Computed values

| Formula | Symmetry | Method | ħω_p [eV] | Fermi velocity vF (rms) [×10⁵ m/s] | ρ0 × λ [×10⁻¹⁶ Ω m²] | Lowest Drude plasma frequency [eV] | Largest intraband plasma frequency [eV] | ρλ product along the best axis [×10⁻¹⁶ Ω m²] |
|---|---|---|---|---|---|---|---|---|
| tetragonal TiCrGe | I4/mmm | DFT (r2SCAN) | 3.13 | 3.32 | 17.5 | 2.53 | 3.39 | 15.0 |
| orthorhombic Ba3GeCl2 | Immm | r2SCAN+rVV10 | 0.84 | 2.64 | 195 | 0.74 | 0.91 | 175 |
| orthorhombic WN (tungsten mononitride) | Pnma | DFT (r2SCAN) | 6.06 | 6.40 | 9.50 | 4.06 | 7.85 | 5.71 |
| tetragonal BaSr2LaRh | P4/mmm | DFT (r2SCAN) | 2.14 | 3.08 | 35.6 | 2.10 | 2.22 | 31.7 |
| orthorhombic Zr3PdPt2In2Ga | Amm2 | DFT (r2SCAN) | 2.84 | 4.79 | 29.4 | 0.84 | 4.77 | 10.5 |
| tetragonal Ni12CuGa3 | P4/mmm | DFT (r2SCAN) | 3.75 | 3.08 | 12.9 | 3.28 | 3.97 | 11.4 |
| Na3CrZr2S6 | C2/m | DFT (r2SCAN) | 1.90 | 3.26 | 45.7 | 0.82 | 2.34 | 30.5 |
| tetragonal TaW2 | I4/mmm | DFT (r2SCAN) | 6.54 | 8.51 | 10.3 | 6.01 | 6.79 | 9.50 |
| hexagonal VCoGa | P-62m | DFT (r2SCAN) | 1.56 | 1.82 | 42.9 | 1.37 | 1.65 | 42.0 |
| monoclinic Ca2RhIrO6 | C2/m | DFT (r2SCAN) | 1.28 | 1.68 | 57.3 | 0.34 | 1.90 | 25.6 |
| monoclinic Sr6PtAg2N | P2_1/c | DFT (r2SCAN) | 1.86 | 2.50 | 39.2 | 1.79 | 1.97 | 35.4 |
| orthorhombic Ta5NiRu6 | Immm | DFT (r2SCAN) | 2.67 | 2.80 | 21.1 | 2.19 | 3.34 | 12.3 |
| tetragonal ScRu2IrC | P4/mmm | DFT (r2SCAN) | 4.20 | 5.60 | 15.9 | 3.69 | 4.44 | 14.5 |
| tetragonal Ba4InO | I4_1/a | DFT (r2SCAN) | 1.21 | 1.91 | 76.1 | 0.93 | 1.33 | 64.2 |
| monoclinic La6Bi2As3Te | C2/m | r2SCAN+rVV10 | 2.61 | 5.96 | 43.6 | 2.44 | 2.73 | 39.6 |
| monoclinic CsCeBeSe4 | P2_1/m | r2SCAN+rVV10 | 2.36 | 3.68 | 65.7 | 0.06 | 4.08 | 22.2 |